Simulation summary

* cubic palladium (Pd) [Fm-3m]: LDA (remark: doubtful: the average over energy may be far from the value at the Fermi level itself, and can even change the other way) constant-pressure heat capacity (Cp) at 300 K 25.45 J/(mol K), 298.15 K entropy 35.02 J/(mol K); vs lab value: heat capacity 25.9 J/(mol K) (273 to 373 K, 99.5% purity), standard entropy 37.8 J/(mol K) (298 K)
* tetragonal MgNi<sub>15</sub>Al<sub>4</sub> [P4/mmm]: r²SCAN energy above the convex hull 19 meV per atom, atomization energy per atom 4.64 eV atom⁻¹, N(E<sub>F</sub>) 0.51 per eV per atom, γ<sub>band</sub> 24.0 mJ/(mol K²), volumetric mass density 7.57 g/cm3
* a-Si-Zr-P-O (cation ratio Si:Zr:P = 71:23:6): r2SCAN+rVV10 (remark: a learned potential made the glass; the cells have voids) vibrational entropy S<sub>vib</sub> at 300 K 1.88 k_B per atom, ZPVE 96.5 meV per atom
* Hf3NiO [Cmcm]: PBEsol+DMFT Sommerfeld constant 9.130 mJ/(mol K²)
* a-Si-Ge-Al-O (cation ratio Si:Ge:Al = 54:27:19): r2SCAN+rVV10 (remark: a learned potential made the glass; the cells have voids) vibrational entropy S<sub>vib</sub> at 300 K 1.90 k_B per atom, ZPVE 95.1 meV per atom
* YZr4O9 [P1]: r²SCAN S<sub>vib</sub>(50 K) 13 J/(mol K), S<sub>vib</sub>(100 K) 56 J/(mol K), S<sub>vib</sub>(200 K) 164 J/(mol K), S<sub>vib</sub>(298 K) 260 J/(mol K), S<sub>vib</sub>(600 K) 473 J/(mol K), S<sub>vib</sub>(1000 K) 644 J/(mol K)
* monoclinic Ba<sub>3</sub>Pd<sub>4</sub>Ge<sub>2</sub> [C2/m]: r²SCAN energy above the convex hull 95 meV per atom, atomization energy per atom 4.03 eV atom⁻¹, N(E<sub>F</sub>) 0.61 per eV per atom, γ<sub>band</sub> 12.96 mJ/(mol K²), volumetric mass density 7.23 g/cm3
* cubic Mg<sub>2</sub>YAg [F-43m]: PET-OMAD-S (machine-learned potential) frequency of the lowest Γ-point optical mode (negative values denote imaginary frequencies) 102.9 1/cm, linear CTE α<sub>avg</sub> (300 K) 20.35 ×10⁻⁶ K⁻¹, mode-averaged Grüneisen parameter at T = 300 K 1.746, constant-pressure heat capacity (Cp) at 300 K 97.80 J/(mol K), 298.15 K entropy 150.64 J/(mol K)
* rhombohedral PdPtBr<sub>6</sub> [R-3]: PBEsol+DMFT Sommerfeld constant 24.904 mJ/(mol K²)
* tetragonal Ni<sub>4</sub>Pt<sub>15</sub>Cu [P4/mmm]: r²SCAN energy above the convex hull 13 meV per atom, atomization energy per atom 5.48 eV atom⁻¹, N(E<sub>F</sub>) 1.20 per eV per atom, γ<sub>band</sub> 56.4 mJ/(mol K²), volumetric mass density 18.71 g/cm3, ΔH<sub>f</sub> (incl. SOC) -0.086 eV atom⁻¹
* EuNi9Ge4 [I4/mcm]: r²SCAN energy above the convex hull 7 meV per atom, atomization energy per atom 4.60 eV atom⁻¹, N(E<sub>F</sub>) 0.83 per eV per atom, γ<sub>band</sub> 27.3 mJ/(mol K²), volumetric mass density 8.87 g/cm3
* orthorhombic Mg<sub>5</sub>Rh<sub>6</sub>As [Immm]: r²SCAN energy above the convex hull 0.0 meV per atom, atomization energy per atom 4.26 eV atom⁻¹, N(E<sub>F</sub>) 0.30 per eV per atom, γ<sub>band</sub> 8.4 mJ/(mol K²), volumetric mass density 7.79 g/cm3
* tetragonal Rh<sub>3</sub>PtGa<sub>4</sub> [I4/mmm]: r²SCAN energy above the convex hull 75 meV per atom, atomization energy per atom 4.82 eV atom⁻¹, N(E<sub>F</sub>) 0.55 per eV per atom, γ<sub>band</sub> 10.40 mJ/(mol K²), volumetric mass density 11.71 g/cm3, ΔH<sub>f</sub> (incl. SOC) -0.637 eV atom⁻¹
* tetragonal NbZn [P4/nmm]: PBEsol+DMFT Sommerfeld constant 5.170 mJ/(mol K²)
* tetragonal Ca<sub>2</sub>Pt<sub>3</sub>CuSi<sub>4</sub> [P-4m2]: r²SCAN energy above the convex hull 0.0 meV per atom, atomization energy per atom 5.25 eV atom⁻¹, N(E<sub>F</sub>) 0.39 per eV per atom, γ<sub>band</sub> 9.1 mJ/(mol K²), volumetric mass density 8.16 g/cm3, ΔH<sub>f</sub> (incl. SOC) -0.871 eV atom⁻¹
* Pd3RhTe6 [R3]: r²SCAN energy above the convex hull 65 meV per atom, atomization energy per atom 3.46 eV atom⁻¹, N(E<sub>F</sub>) 0.56 per eV per atom, γ<sub>band</sub> 13.1 mJ/(mol K²), volumetric mass density 8.05 g/cm3, ΔH<sub>f</sub> (incl. SOC) -0.324 eV atom⁻¹
* tetragonal YFe<sub>2</sub>Si<sub>2</sub> [I4/mmm]: PET-OMAD-S (machine-learned potential) frequency of the lowest Γ-point optical mode (negative values denote imaginary frequencies) 158.5 1/cm, linear CTE α<sub>avg</sub> (300 K) 8.328 ×10⁻⁶ K⁻¹, mode-averaged Grüneisen parameter at T = 300 K 1.437, constant-pressure heat capacity (Cp) at 300 K 108.75 J/(mol K), 298.15 K entropy 118.85 J/(mol K)
* Ta5Mo [P4/mmm]: PBEsol+DMFT Sommerfeld constant 17.064 mJ/(mol K²)
* tetragonal Ti<sub>3</sub>Au<sub>5</sub> [P4/mmm], +2.25% shear, axes [001] and [100]: PBEsol+DMFT Sommerfeld constant 26.056 mJ/(mol K²)
* CuAu-ordered copper indium telluride (CuInTe2) [P-4m2]: r2SCAN+rVV10 constant-volume heat capacity (Cv, 50 K) 46.0 J/(mol K), constant-volume heat capacity (Cv, 100 K) 77.2 J/(mol K), constant-volume heat capacity (Cv, 200 K) 93.2 J/(mol K), constant-volume heat capacity (Cv, 298 K) 96.8 J/(mol K), constant-volume heat capacity (Cv, 600 K) 98.8 J/(mol K), constant-volume heat capacity (Cv, 1000 K) 99.6 J/(mol K)
* tetragonal MgRh<sub>2</sub>Al [P4/mmm]: r²SCAN energy above the convex hull 0.0 meV per atom, atomization energy per atom 4.94 eV atom⁻¹, N(E<sub>F</sub>) 0.27 per eV per atom, γ<sub>band</sub> 2.52 mJ/(mol K²), volumetric mass density 7.68 g/cm3
* triclinic BaFeSn<sub>2</sub>F<sub>8</sub> [P-1]: r2SCAN+U S<sub>vib</sub>(50 K) 47 J/(mol K), S<sub>vib</sub>(100 K) 134 J/(mol K), S<sub>vib</sub>(200 K) 281 J/(mol K), S<sub>vib</sub>(298 K) 384 J/(mol K), S<sub>vib</sub>(600 K) 583 J/(mol K), S<sub>vib</sub>(1000 K) 733 J/(mol K)
* trigonal Hf<sub>4</sub>VS<sub>6</sub>Se<sub>4</sub> [P3m1]: PBEsol+DMFT Sommerfeld constant 66.27 mJ/(mol K²)
* NiSn with Ag on 5 of 10 Ni sites and Al on 5 of 10 Sn sites: r²SCAN (remark: it fails the test of stability) (V<sub>compound</sub> − V<sub>elements</sub>)/V<sub>elements</sub> 0.86 %, formation energy relative to the pure elements -0.1130 eV/atom, energy above the convex hull of competing phases 0.2297 eV/atom